DFT results

With r2SCAN meta-GGA, we obtain for Y3Ga4Ge2 (P-62m) a permittivity at 633 nm (ε1) of -5.2 and a permittivity at 633 nm (ε2) of 26.

With a learned potential, we obtain for non-crystalline Si0.72Mg0.28O1.72 a density of 2.374 g/cm³, a number density of 71.279 atoms/nm³ and a mean coordination of the cations of 4.155.

With r2SCAN+SOC, we obtain for Sr2NiAuN (P4/mmm) a calculated band gap of 0.0 eV.

Calculations on frankdicksonite (barium difluoride) (at 300 K) with r2SCAN meta-GGA yield a lattice thermal conductivity of 8.0 W/(m K), an isotopically pure lattice thermal conductivity of 8.0 W/(m K), a lattice thermal conductivity in 100 nm grains of 4.7 W/(m K), a lattice thermal diffusivity of 4.1 mm²/s, an isochoric heat capacity of 1.95 MJ/(m³ K) and a heat capacity weighted anharmonic linewidth percent of frequency of 2.6. Measurements on it find a thermal conductivity of 0.109 W/(cm K), or 10.9 W/(m K) (single crystal, 305 K).

Calculations on CuGaSeS (I212121) with r2SCAN meta-GGA yield an energy above hull of 8 meV/atom, a cohesive energy of 3.69 eV/atom and a density of 5.04 g/cm³.

Calculations on MgCdTe2 (P-4m2) with r2SCAN+rVV10 yield a shear modulus of 13 GPa and a Young's modulus of 36 GPa.

Calculations on the point defect V(Si) in SrSi6N8 (Imm2) (site 4d at 0 0.37 0.49, in the growth that favours it most) with r2SCAN with HSE06 band edges yield a formation energy with Fermi level at valence band top (charge +1) of 7.30 eV, a formation energy with Fermi level at valence band top (charge 0) of 8.05 eV, a formation energy with Fermi level at valence band top (charge -1) of 9.31 eV, a formation energy with Fermi level at valence band top (charge -2) of 11.11 eV, a formation energy with Fermi level at valence band top (charge -3) of 13.95 eV and a formation energy with Fermi level at valence band top (charge -4) of 18.09 eV.

Calculations on CuNiSe2 (P-1) with r2SCAN meta-GGA yield a hydrostatic bulk modulus of 58.2 GPa.

With r2SCAN+rVV10, we obtain for C6H5BKN3 (P-1) an electrons per atom (filled shells, N 2p) of 3.6, a band centre from the valence band top (filled shells, N 2p) of -2.78 eV, an electrons per atom (filled shells, H 1s) of 0.7 and a band centre from the valence band top (filled shells, H 1s) of -4.89 eV.

Calculations on Ga2AlPBi2 (Imm2) with PET-OMAD-S (machine-learned potential) yield a volume of 27 Å³/atom.

Calculations on SrNiSn3 (Cmmm) with r2SCAN meta-GGA yield a resistivity times mean free path along worst axis of 43.6 ×10⁻¹⁶ Ω m².

Calculations on BaHg2(BO3)2 (P-1) with r2SCAN meta-GGA yield an electron mass (at 14° from b) of 0.58 m_e, an electron mass (at 27° from the normal to the bc plane) of 0.83 m_e and an electron mass (at 19° from the normal to the ab plane) of 1.1 m_e.

With r2SCAN+rVV10 with HSE06 band edges, we obtain for InSe(0001) (P6_3/mmc)/cubic Si(111), lattice match 2 a valence offset (film less substrate) of 0.203 eV and a conduction offset (film less substrate) of 0.209 eV.

Calculations on CaAgAuSn (F-43m) with r2SCAN meta-GGA yield an absorption of a small sphere in water (400 to 700 nm) of 20 μm²/μm³ and an absorption of a small sphere in water (700 to 1350 nm) of 4.1 μm²/μm³.

Calculations on ScAg5As (P4/mmm) with DFT (PBEsol) yield a lowest optical phonon at the zone centre (negative if imaginary) of 73.25 cm⁻¹.

With HSE06 hybrid DFT, we obtain for the point defect K(i) in K3Au3Sb2 (R-3m) a transition level above valence band (+1/0) of 1.38 eV and a transition level below conduction band (+1/0) of 0.01 eV.

With rMS-RPBEl, we obtain for LaLuNb2O8 (Cm) a volume of 14 Å³/atom.

With r2SCAN + SOC, we obtain for AuP (Imma) (remark: The undoped crystal's own electrons and holes change the coefficient by 10 μV/K or more up to 10¹⁸ per cm³ at 600 K and up to 10¹⁹ at 900 K, and the second set's often at heavier doping and lower temperature too. Those values hang on the gap, and on giving electrons and holes the same relaxation time. r2SCAN usually makes a gap too narrow. HSE06 gives these bands a gap of 1.19 eV) a undoped conductivity over relaxation time (a, 600 K) of 0.011 ×10¹⁸ per Ω m s, a undoped conductivity over relaxation time (a, 900 K) of 0.25 ×10¹⁸ per Ω m s, a undoped conductivity over relaxation time (b, 600 K) of 0.0076 ×10¹⁸ per Ω m s, a undoped conductivity over relaxation time (b, 900 K) of 0.17 ×10¹⁸ per Ω m s, a undoped conductivity over relaxation time (c, 600 K) of 0.0034 ×10¹⁸ per Ω m s and a undoped conductivity over relaxation time (c, 900 K) of 0.078 ×10¹⁸ per Ω m s.

Calculations on cubic MgAg(110) on top of cubic SrS(100) with r2SCAN+rVV10 yield a shortest distance across of 2.77 Å and an interface dipole of 1.60 eV.

Calculations on the Ni5AlGe(102) surface (P4/mmm) with r2SCAN meta-GGA yield a work function of 4.5 eV.

Calculations on hexagonal YGaO3 (P6_3cm) (at 300 K) with r2SCAN meta-GGA yield a lattice thermal conductivity (a) of 9.5 W/(m K), a lattice thermal conductivity (b) of 9.5 W/(m K) and a lattice thermal conductivity (c) of 15 W/(m K).

Calculations on ScNiRu2B (P4/mmm) with r2SCAN meta-GGA yield a nearest neighbours (Ni–B) of 1.91 Å, a nearest neighbours (Ru–B) of 2.06 Å and a nearest neighbours (Sc–Ru) of 2.81 Å.

Calculations on the interface between Al(111) and wurtzite-type BeO(10−10) with r2SCAN+rVV10 yield a spacing of 2.47 Å.

With r2SCAN meta-GGA, we obtain for La2Ir3PdAs4 (P-4m2) a resistivity times mean free path along worst axis of 38.3 ×10⁻¹⁶ Ω m².

Calculations on Sr5Mo3O12 (P2_1/c) (double counting: following, bands: r2scan, kelvin: 600) with r2SCAN+DMFT at 600 K, paramagnetic yield a paramagnet's gap by DMFT of 0.0 eV and a largest instantaneous local moment along one axis by DMFT of 1.70 μB.

Calculations on Sr3Co(CN)3 (P6_3/m) with r2SCAN meta-GGA yield a calculated band gap of 1.2 eV.

With r2SCAN meta-GGA, we obtain for ScTe (P63/mmc) (at 600 K) a median free path (heat carriers) of 12 nm, a median speed (heat carriers) of 2.2 km/s and a median lifetime (heat carriers) of 4.5 ps.

With r2SCAN meta-GGA, we obtain for Ba2Au5Ga (I4mm) a wavelength (dip in reflectance) of 630 nm and a reflectance (dip in reflectance) of 52 %.

Calculations on LiLuP4O12 (C2/c) with r2SCAN meta-GGA yield a quadrupole coupling size (Lu) of 768 MHz and a highest NQR line (Lu) of 155 MHz.

Calculations on Si3C3H (R-3m) with r2SCAN+rVV10 yield a bulk modulus of 105 GPa.

Calculations on S on O's site in MgSe2O5 (Pbcn) (site 4c at 0 0.43 0.25, in the growth that favours it most) with r2SCAN with HSE06 band edges (remark: further charges may be stable) yield a formation energy with Fermi level at valence band top (charge 0) of 4.06 eV.

Calculations on Ga2AsSb (Amm2) with HSE06 hybrid DFT (remark: doubtful: it includes the strain energy of another functional's geometry) yield an energy relative to the I-42d order of 14.39 meV/atom.